Calculated properties

Calculations on BaTaBiO6 (P312) with PET-MAD-S 1.6+D3(BJ) (machine-learned potential) yield a volume of 16.4 Å³ per atom.

With r2SCAN with HSE06 band edges, we obtain for the point defect Ba$_\text{K}$ in K$_{3}$B$_{6}$O$_{10}$Br (R3m) a luminescence band width at room temperature for capture of a hole by the defect with charge 0 of 1.13 eV.

With r²SCAN, we obtain for Sn$_{3}$Cu$_{2}$Y$_{2}$ (Cmcm) an unscreened Drude plasma energy of 2.79 eV, a minimum unscreened ħω_p over polarizations of 1.94 eV, a lowest plasmon energy of 13.87 eV, an α$_{s}$ (opaque sample) of 46 %, a T$_{vis}$ of a 10 nm film of 21 % and an energy width ΔE of the hyperbolic window of 0.00 eV.

With r²SCAN, we obtain for Ba2Pt6GeAs (R-3m) a CIELAB lightness L* of 75, a CIE 1976 a* coordinate of 1, a CIELAB b* of 0.00 and a C* value in CIELAB color space of 1.

With r²SCAN, we obtain for Cr$_{5}$InS$_{8}$ (C2/m) a ratio of bulk modulus to shear modulus of 1.65, a longitudinal acoustic velocity of 5.24 km s⁻¹, a transverse elastic wave velocity v$_{t}$ of 3.04 km s⁻¹, a Debye velocity of 3.37 km s⁻¹, a T$_{Debye}$ of 380 K and a minimum phonon thermal conductivity of 0.90 W/(m K).

With HSE06+SOC, we obtain for conduction-band electrons in ZnN$_{6}$ (C2) a 900 K Seebeck coefficient when doped to 1e+18 carriers per cubic centimeter of -717 μV K⁻¹, a 900 K Seebeck coefficient when doped to 1e+19 carriers per cubic centimeter of -519 μV K⁻¹, a 900 K Seebeck coefficient when doped to 1e+20 carriers per cubic centimeter of -320 μV K⁻¹ and a 900 K Seebeck coefficient when doped to 1e+21 carriers per cubic centimeter of -125 μV K⁻¹.

With r²SCAN, we obtain for the point defect Bi$_\text{Ni}$ in L12 FeNi$_{3}$ (1 in 24) (remark: doubtful) a total spin magnetic moment of the cell of 40.03 μB.

With r2SCAN+rVV10, we obtain for RbFeS2 (C2/c) (at 600 K) a phonon frequency at which cumulative κ$_{lat}$ reaches 50% of the total of 55 cm^-1 and a phonon frequency at which cumulative κ$_{lat}$ reaches 90% of the total of 205 cm^-1.

With r2SCAN+rVV10 with HSE06 band edges, we obtain for a ScGe$_{2}$(010) (Cmcm)/BaCu$_{2}$S$_{2}$(001) (Pnma) Schottky contact (remark: this method failed a lab check: a barrier's change between two metals on one substrate) an electron barrier height of 0.79 eV and a hole barrier height of 1.24 eV.

With r2SCAN+rVV10 with HSE06 band edges, we obtain for P41212 TeO2(100) on Pbcn MgNb2O6(110) a hole barrier from TeO$_{2}$ into MgNb$_{2}$O$_{6}$ of 1.23 eV and an electron barrier from MgNb$_{2}$O$_{6}$ into TeO$_{2}$ of 0.17 eV.

Calculations on VHf$_{3}$S$_{2}$Se$_{6}$ (P3m1) with MGGAC yield a density of states within about 0.4 eV of the Fermi energy of 0.217 states/eV per atom, a DOS spin polarization near E$_{F}$ of 65.76 % and a highest spin magnetic moment among all atomic sites of 1.528 μB.

Calculations on TlBeF3 (Pnma) with HSE06 yield a calculated minimum direct energy gap of 5.82 eV, a calculated band gap with SOC of 5.53 eV and a calculated direct gap E$_{g}$,dir with spin-orbit coupling included of 5.59 eV.

Calculations on Zn$_{24}$Hg$_{7}$GeSe$_{32}$ (Cm) with HSEsol yield a magnetic moment of 0.00 μ_B/atom.

With r2SCAN+SOC, we obtain for p-type transport in Mg$_{2}$BiYO$_{6}$ (R3) (remark: The holes are so heavy that they may hop rather than move in bands, which the calculation assumes) a maximum S²σ/τ at room temperature of 22 ×10¹⁰ W/(m K² s), a maximum S²σ/τ at 600 K of 23 ×10¹⁰ W/(m K² s) and a maximum S²σ/τ at 900 K of 23 ×10¹⁰ W/(m K² s).

With DSH, we obtain for Ga$_{4}$In$_{3}$P$_{6}$As (R3m) (+3% biaxial strain in the (0001) plane) a calculated E$_{g}$ of 1.24 eV.

With r²SCAN, we obtain for TaC (P$\bar{6}$2m) (remark: without LO-TO splitting) a highest optical phonon frequency at Γ of 822 cm^-1.